Simulation summary

Formula  Symmetry  Theory  Result
Cr$_8$Nb$_3$Ta  #156  PBEsol  volume of the unit cell 162.2 Å³; number of formula units Z 1
Hg$_2$SnSe$_2$Te  #156  rev-vdW-DF2  unit cell volume 157.3 Å³; number of formula units Z 1; volume per atom 26.22 Å³
ZnCo$_2$Mn$_2$  #92  r2SCAN  volume of the conventional unit cell 255.0 Å³; number of atoms in the cell 20
AuNa$_4$IBrCl  #10  optB88-vdW  cell volume V (Z = 1) 220.6 Å³
NbWTa$_2$  #216  LDA  unit cell volume 264.7 Å³; number of formula units Z 4
NiPtGe$_2$  #11  PET-OMat-S (machine-learned potential)  unit cell volume (8 atoms) 122.7 Å³
NiZnScMg  #216  PET-OMat-S (machine-learned potential)  volume of the conventional unit cell 261.8 Å³; number of formula units Z 4
CuTiSr  #63  r2SCAN  unit cell volume (Z = 8) 674.9 Å³; volume per atom 28.12 Å³
La3UO6Cl3  P63/m  r2SCAN  conventional cell volume (26 atoms) 446.2 Å³
Pt$_3$Hf$_2$Mg$_2$  #166  MACE-MPA-0 (machine-learned potential)  unit cell volume (hexagonal axes, 21 atoms) 403.5 Å³
cobalt antimony sulfide  #156  r2SCAN  cell volume 60.69 Å³; number of atoms in the cell 3
C$_{14}$H$_{18}$N$_4$O$_4$  #14  r2SCAN+rVV10  cell volume V (80 atoms) 668.8 Å³